Ti4VN5 [I4/mmm]; r²SCAN; unit-cell volume (Z = 2) 188.0 Å³; volume per atom 9.400 Å³
Ir$_2$KAs$_2$ [No. 139]; r2SCAN+rVV10; cell volume (Z = 2) 211.4 Å³; volume per atom 21.14 Å³
BiRh$_2$Ti$_2$As [No. 115]; HSEsol; unit-cell volume (6 atoms) 106.4 Å³
MoSiGe [No. 153]; HISS; conventional cell volume (Z = 3) 123.9 Å³
Nb$_3$TaTi [No. 12]; MACE-MPA-0 (machine-learned potential); volume of the conventional unit cell 361.0 Å³; number of atoms in the cell 20
Sc4GaS2 [Cmcm]; r²SCAN; unit-cell volume 548.5 Å³; number of formula units Z 4; volume per atom 19.59 Å³
Al$_3$Mo$_2$ [No. 164]; r²SCAN; conventional cell volume (Z = 1) 89.15 Å³
PdBaPO$_6$ [No. 149]; HSE06; conventional cell volume 120.2 Å³; number of formula units Z 1
Co$_2$Te$_3$ [No. 163]; r2SCAN+rVV10; volume of the conventional unit cell (Z = 4) 414.8 Å³; volume per atom 20.74 Å³
Ir4Pd5 [I4/mmm]; PBEsol; cell volume 256.4 Å³; number of formula units Z 2
AlYH$_6$ [No. 166]; r²SCAN; unit cell volume (hexagonal axes, 24 atoms) 202.3 Å³
NaAlSi [P4/nmm]; r2SCAN+rVV10; cell volume V 122.5 Å³; number of formula units Z 2